Simulation summary

## Tl₈SeI₃Cl₃ (R3̄m)
r²SCAN+rVV10 results
energy above hull: 69 meV/atom
cohesive energy: 2.79 eV/atom
density: 6.35 g/cm³
formation energy with spin-orbit coupling: -0.716 eV/atom

## Ba₂CeNpO₆ (Fm3̄m)
r²SCAN+U results
energy above hull: 45 meV/atom
density: 7.08 g/cm³

## NaTiIO₆ (P3̄1c)
r2SCAN results
energy above hull: 23 meV/atom
cohesive energy: 4.29 eV/atom
density: 4.19 g/cm³
formation energy with spin-orbit coupling: -1.610 eV/atom

## Sr2MgCl6 (P21/c)
r²SCAN+rVV10 results
energy above hull: 2 meV/atom
cohesive energy: 4.20 eV/atom
density: 3.06 g/cm³

## Li₂Pb₃Se₄ (C2/m)
r²SCAN+rVV10 results
energy above hull: 51 meV/atom
cohesive energy: 3.46 eV/atom
density: 7.02 g/cm³
formation energy with spin-orbit coupling: -0.797 eV/atom

## ordered Sr₀.₅Ca₀.₅OHCl (P3m1)
r2SCAN results
energy above hull: 13 meV/atom
cohesive energy: 4.44 eV/atom
density: 2.81 g/cm³

## C₂₀H₁₆O₂ (P1̄)
r²SCAN+rVV10 results
energy above hull: 198 meV/atom
cohesive energy: 5.26 eV/atom
density: 1.42 g/cm³

## Ba₂ZrH₈ (Pnma)
r2SCAN results
energy above hull: 0.0 meV/atom
cohesive energy: 3.18 eV/atom
density: 4.13 g/cm³